Calculations on IrPO2F6 (space group Cmmm, No. 65) with r²SCAN+D3(BJ) yield a unit-cell volume (20 atoms) of 253.5 Å³ and a volume per atom of 12.68 Å³.

With r2SCAN, we obtain for BaAgBS3 (space group P-6, No. 174) a conventional cell volume of 162.7 Å³ and a number of atoms in the cell of 6.

Calculations on Pd2CoNiSb8 (space group P-1, No. 2) with r²SCAN+rVV10 yield a unit cell volume of 257.1 Å³, a number of formula units Z of 1 and a volume per atom of 21.43 Å³.

With r2SCAN, we obtain for Tb2Ni2In (space group Cmmm) a cell volume V (Z = 2) of 203.0 Å³ and a volume per atom of 20.30 Å³.

Calculations on GaTi4SbO12 (space group Fdd2) with r²SCANh yield a unit cell volume of 1505 Å³ and a number of atoms in the cell of 144.

Calculations on Li2AgBr3 (space group C2/m) with PBE+D3 yield a unit cell volume of 527.9 Å³ and a number of atoms in the cell of 24.

Calculations on Cd2Pb2S3Te (space group R3m, No. 160) with r2SCAN yield a cell volume V (hexagonal axes) of 784.0 Å³ and a number of atoms in the cell of 24.

Calculations on Pb2HfZrO6 (space group P4/mmm) with MACE-MPA-0 (machine-learned potential) yield a cell volume V (10 atoms) of 146.3 Å³ and a volume per atom of 14.63 Å³.

Calculations on LuNbO4 (space group P-4m2) with LAK yield a conventional cell volume (Z = 1) of 69.93 Å³.

Calculations on ordered Ga0.5Al0.5P (space group Pmc2_1, No. 26) with PBEsol yield a unit cell volume (8 atoms) of 162.3 Å³.

With AM05, we obtain for wurtzite GaN (space group P63mc) a cell volume V of 45.35 Å³ and a number of formula units Z of 2.

Calculations on CsCl-type nitinol with LDA yield a unit-cell volume (2 atoms) of 25.36 Å³.

Calculations on Ca3Ag3SbPAs (space group P-6, No. 174) with SevenNet-0 (machine-learned potential) yield a unit-cell volume (Z = 1) of 201.4 Å³.

With r2SCAN, we obtain for TiCu3 (space group Fm-3m, No. 225) a unit cell volume of 201.6 Å³ and a number of atoms in the cell of 16.

Calculations on Ba2CaB6O12 (space group R-3, No. 148) with r2SCAN yield a unit cell volume (hexagonal axes) of 785.0 Å³ and a number of atoms in the cell of 63.

Calculations on YSc3O6 (space group R-3, No. 148) with HSE12s yield a cell volume (hexagonal axes, Z = 3) of 392.1 Å³.

With PET-MAD-S 1.6+D3(BJ) (machine-learned potential), we obtain for alpha-ZrI2 (space group P21/m) a cell volume (12 atoms) of 382.9 Å³.

Calculations on Ag2Hg2P2Se5S3 (space group P1, No. 1) with PBEsol yield a unit cell volume of 322.6 Å³ and a number of formula units Z of 1.

With r²SCAN+U+rVV10, we obtain for CsCoCl4 (space group P2_1/c, No. 14) a volume of the unit cell (Z = 2) of 326.4 Å³.

With MACE-MPA-0 (machine-learned potential), we obtain for Pr2CuS4 (space group I4/mmm, No. 139) a unit cell volume of 302.9 Å³ and a number of atoms in the cell of 14.

With r2SCAN, we obtain for SrCaYRuO6 (space group Pc, No. 7) a unit cell volume of 264.4 Å³ and a number of formula units Z of 2.

With r²SCAN+rVV10, we obtain for TlCu2S2 (space group I4/mmm, No. 139) a unit cell volume of 187.4 Å³ and a number of formula units Z of 2.

Calculations on ordered Ti0.2Zr0.8 (space group R-3m, No. 166) with MACE-MPA-0 (machine-learned potential) yield a unit-cell volume (hexagonal axes) of 333.5 Å³, a number of atoms in the cell of 15 and a volume per atom of 22.23 Å³.

Calculations on Na2LiAu3C6 (space group R32) with PBEsol yield a unit cell volume (hexagonal axes, 36 atoms) of 693.2 Å³.